## Rh3InSnTe2 (R-3m)
DFT-r2SCAN results
magnetic moment per atom: 0.0 Bohr magnetons per atom

## TaOsB (Pnma)
DFT-PBE results
magnetic moment per atom: 0.0 Bohr magnetons per atom

## ThCoAl (P6̄2m)
DFT-r2SCAN results
magnetic moment per atom: 0.0 Bohr magnetons per atom

## CeAu₄Bi (P6₃mc)
DFT-r2SCAN results
remark: the magnetic order is undecided
magnetic moment per atom: 0.0 Bohr magnetons per atom

## Sc₂W₃Os (R3̄m)
DFT-r2SCAN results
magnetic moment per atom: 0.0 Bohr magnetons per atom

## MgHg(SCN)4 (I-4)
DFT-r2SCAN results
magnetic moment per atom: 0.0 Bohr magnetons per atom

## LiRuB (P-421m)
DFT-r2SCAN results
magnetic moment per atom: 0.0 Bohr magnetons per atom

## CdMnTe₂ (100) (Pmn2₁), thickness t = 9.2 Å
DFT-PBE results
remark: not the ground state
magnetic moment per atom: 1.2 Bohr magnetons per atom